DFT results

r2SCAN+rVV10 gives YAlAs2 [P3m1] a magnetic moment of 0.00 μB/formula unit.
r²SCAN gives ZnIn2SnAs4 [I-42m] a magnetic moment of 0.00 μB/formula unit.
r²SCAN gives cubic perovskite BaNpO3 (remark: other calculations of this phase find no net moment) a magnetic moment of 3.0 μB/formula unit.
r²SCAN predicts that AuCu3-type UIr3 (remark: the magnetic order is undecided) has a magnetic moment of 0.5 μB/formula unit.
HSE predicts that Mn4Pt2CuAg [C222] (remark: doubtful: the result may have an error that comes from the set-up or the analysis) has a magnetic moment of 0.16 μB/formula unit.
r2SCAN+U gives Sr3HgV12O32 [C2/m] (remark: the magnetic order is undecided) a magnetic moment of 2.00 μB/formula unit.
optB86b-vdW gives TlGaS2 [I4/mcm] a magnetic moment of 0.00 μB/formula unit.
r2SCAN+U+rVV10 predicts that TlMoCl6 [R-3m] (remark: the magnetic order is undecided) has a magnetic moment of 1.00 μB/formula unit.
r²SCAN gives SrLa3InAl7 [R3m] a magnetic moment of 0.00 μB/formula unit.
HISS predicts that CoIn [P6/mmm] has a magnetic moment of 1.69 μB/formula unit.
r2SCAN+rVV10 gives Co(IO3)3 [P6_3] a magnetic moment of 0.00 μB/formula unit.
HSE predicts that GeTe3O8 [Ia-3] has a magnetic moment of 0.00 μB/formula unit.
r2SCAN+rVV10 gives In2Te3 [C2/m] a magnetic moment of 0.00 μB/formula unit.
PBE0 predicts that Lu2HfO5 [Cmcm] has a magnetic moment of 0.00 μB/formula unit.
r²SCAN predicts that TiGeO4 [I4_1/amd] has a magnetic moment of 0.00 μB/formula unit.
r²SCAN predicts that CsTh2Te2S [P-3m1] has a magnetic moment of 0.00 μB/formula unit.
r2SCAN+U predicts that Ni6Ga2O9 [P-31m] has a magnetic moment of 0.00 μB/formula unit.
r2SCAN+rVV10 predicts that Ba2Lu2S5 [Cmcm] has a magnetic moment of 0.00 μB/formula unit.
GGA-PBEsol predicts that PdCoNi2 [P-6m2] (remark: another spin order may be lower) has a magnetic moment of 3.35 μB/formula unit.
r²SCAN gives TaMn4Fe3 [P-3m1] (remark: the magnetic order is undecided) a magnetic moment of 0.00 μB/formula unit.
r²SCAN predicts that Hf2BSe MAX phase has a magnetic moment of 0.00 μB/formula unit.
GGA-PBEsol predicts that Cs3Bi2V2O8(AsO4) [C2/c] has a magnetic moment of 0.00 μB/formula unit.
r²SCAN gives Ca4NiO6 [R-3c] a magnetic moment of 0.00 μB/formula unit.
r²SCAN gives CeTl2Sn [P4/mmm] a magnetic moment of 0.00 μB/formula unit.